Computed values

penroseite (NiSe2) | DFT (PBE) | magnetic moment: 0.00 μB/formula unit